formula  space group  functional  result
K3PS3  P213  r²SCAN+rVV10  m_e* (DOS) 7.4 m₀; electron effective density of states (Nc) at 300 K 5e+20 cm⁻³; energy of the next conduction band above the lowest one 0.00 eV; hole effective mass 13 m₀; m_h* (DOS) 16 m₀; effective valence band density of states (300 K) 1.7e+21 cm⁻³
C10H9F3N2O  P21  r²SCAN+rVV10  m_e* (DOS) 7.2 m₀; electron effective density of states (Nc) at 300 K 4.9e+20 cm⁻³; energy of the next conduction band above the lowest one 0.00 eV; m_h* (DOS) 26 m₀; effective valence band density of states (300 K) 3.3e+21 cm⁻³; valence-band separation E_v1 − E_v2 0.00 eV
C6H6Br2Cl2CuN4  P21/c  r²SCAN+rVV10  m_e* (DOS) 5.3 m₀; electron effective density of states (Nc) at 300 K 3e+20 cm⁻³; energy separation to the next conduction band of the same spin 0.00 eV; spin splitting between the conduction band edges 2.76 eV; hole effective mass 3.3 m₀; m_h* (DOS) 4.1 m₀
CsK2PdF5  P4/mbm  r2SCAN  m_e* (DOS) 28 m₀; electron effective density of states (Nc) at 300 K 3.8e+21 cm⁻³; energy of the next conduction band above the lowest one 0.00 eV; hole effective mass 50 m₀; m_h* (DOS) 42 m₀; effective valence band density of states (300 K) 6.7e+21 cm⁻³
Na3Ca2ReO6  C2/m  r2SCAN  m_e* (DOS) 15 m₀; electron effective density of states (Nc) at 300 K 1.4e+21 cm⁻³; energy separation to the next conduction band of the same spin 0.65 eV; hole effective mass 43 m₀; m_h* (DOS) 25 m₀; effective valence band density of states (300 K) 3.1e+21 cm⁻³
CaZn2As2  P-3m1  r2SCAN  m_e* (DOS) 0.40 m₀; electron effective density of states (Nc) at 300 K 6.4e+18 cm⁻³; energy of the next conduction band above the lowest one 0.67 eV; hole effective mass 0.34 m₀; m_h* (DOS) 0.63 m₀; effective valence band density of states (300 K) 1.3e+19 cm⁻³
Mg2PuIrO8  Cmmm  r2SCAN  m_e* (DOS) 7.8 m₀; electron effective density of states (Nc) at 300 K 5.5e+20 cm⁻³; energy separation to the next conduction band of the same spin 0.20 eV; hole effective mass 2.8 m₀; m_h* (DOS) 3.4 m₀; effective valence band density of states (300 K) 1.6e+20 cm⁻³
Mn23FeO32  P-1  r²SCAN+U  m_e* (DOS) 2.1 m₀; electron effective density of states (Nc) at 300 K 7.9e+19 cm⁻³; energy separation to the next conduction band of the same spin 0.09 eV; spin splitting between the conduction band edges 0.03 eV; hole effective mass 3.8 m₀; m_h* (DOS) 3.0 m₀
Ca5O4(OH)2  P-3m1  r²SCAN+rVV10  m_e* (DOS) 2.0 m₀; electron effective density of states (Nc) at 300 K 7e+19 cm⁻³; energy of the next conduction band above the lowest one 0.54 eV; hole effective mass 2.7 m₀; m_h* (DOS) 4.2 m₀; effective valence band density of states (300 K) 2.1e+20 cm⁻³
YAg2F6  C2/m  r2SCAN  m_e* (DOS) 15 m₀; electron effective density of states (Nc) at 300 K 1.5e+21 cm⁻³; energy separation to the next conduction band of the same spin 3.03 eV; spin splitting between the conduction band edges 3.00 eV; hole effective mass 6.5 m₀; m_h* (DOS) 5.7 m₀
Li3Ta7O19  P63/m  r2SCAN  m_e* (DOS) 1.9 m₀; electron effective density of states (Nc) at 300 K 6.7e+19 cm⁻³; energy of the next conduction band above the lowest one 0.18 eV; hole effective mass 3.3 m₀; m_h* (DOS) 5.9 m₀; effective valence band density of states (300 K) 3.6e+20 cm⁻³
CsNa5Se3  Cmcm  r²SCAN+rVV10  m_e* (DOS) 0.25 m₀; electron effective density of states (Nc) at 300 K 3.2e+18 cm⁻³; energy of the next conduction band above the lowest one 1.26 eV; hole effective mass 2.3 m₀; m_h* (DOS) 7.2 m₀; effective valence band density of states (300 K) 4.8e+20 cm⁻³
Li2(NH3BH3)(BH4)2  Pnma  r2SCAN  m_e* (DOS) 3.6 m₀; electron effective density of states (Nc) at 300 K 1.7e+20 cm⁻³; energy of the next conduction band above the lowest one 0.00 eV; hole effective mass 3.4 m₀; m_h* (DOS) 6.4 m₀; effective valence band density of states (300 K) 4.1e+20 cm⁻³
La2NiScO6  P21/c  r²SCAN+U  m_e* (DOS) 2.0 m₀; electron effective density of states (Nc) at 300 K 7.1e+19 cm⁻³; energy separation to the next conduction band of the same spin 0.00 eV; hole effective mass 4.9 m₀; m_h* (DOS) 6.0 m₀; effective valence band density of states (300 K) 3.7e+20 cm⁻³
Na2SrThCl8  P2/m  r²SCAN+rVV10  m_e* (DOS) 19 m₀; electron effective density of states (Nc) at 300 K 2.1e+21 cm⁻³; energy of the next conduction band above the lowest one 0.04 eV; hole effective mass 4.6 m₀; m_h* (DOS) 7.8 m₀; effective valence band density of states (300 K) 5.5e+20 cm⁻³
CHAgO2  Pccn  r²SCAN+rVV10  m_e* (DOS) 3.0 m₀; electron effective density of states (Nc) at 300 K 1.3e+20 cm⁻³; energy of the next conduction band above the lowest one 0.14 eV; hole effective mass 2.4 m₀; m_h* (DOS) 5.8 m₀; effective valence band density of states (300 K) 3.5e+20 cm⁻³